At the DFT-r2SCAN level, crystalline W3HfC4 on amorphous HfO2 with 4.5 O/nm² between them (remark: a learned potential made the glass) shows a work function of the parted electrode of 5.099 eV.

According to DFT-r2SCAN, the interface between Pt3Ni and a-HfO2 (remark: a learned potential made the glass) has a work function of the parted electrode of 5.161 eV and a unrelaxed work of separation of 1.849 J/m².

According to DFT-r2SCAN, crystalline Ni on amorphous HfSiO4 with 7 O/nm² between them (remark: a learned potential made the glass) has a work function of the parted electrode of 6.357 eV and a unrelaxed work of separation of 1.359 J/m².

According to DFT-r2SCAN, Hf3Co on amorphous HfO2 (remark: a learned potential made the glass) has a work function of the parted electrode of 3.53 eV and a unrelaxed work of separation of 3.80 J/m².